DFT results

compound	space group	case	theory	remark	static dielectric constant κ	measured
SrVO3Cl	Pnma	-	DFT-r2SCAN	-	13.7	-
paraelectric barium aluminum oxide	-	shear strain of +3.6% between the [1-100] and [0001] directions	r2SCAN+D3(BJ)-ATM	-	10.9	-
LaAgTeS	R-3m	-	r2SCAN and r2SCAN+rVV10	-	15.3	-
SrSnSeO6	P312	-	DFT-PBEsol	-	10.5	-
Sr2PbGeO4	Pmm2	-	DFT-r2SCAN	-	8.2	-
GaAl3Sb2As2	Pmm2	-	DFT-r2SCAN	doubtful	12.1	-
KRbSe	F-43m	-	DFT-PBEsol	-	6.2	-
MgHgTe2	I-42d	-	r2SCAN and r2SCAN+rVV10	-	12.8	-
Ag3FeV2O8	C2/c	-	r2SCAN+U and HSE06	-	14.8	-
BiNiRhO6	P42nm	-	r2SCAN+U and PBEsol+U	-	33.2	-
stannic sulfide	Fd-3m	-	DFT-r2SCAN	-	12.6	SnS2 (P-3m1): static permittivity 17.8 (in the basal plane, infrared reflectivity)
lutetium aluminum garnet (Lu3Al5O12)	-	-	PBE0	-	11.5	-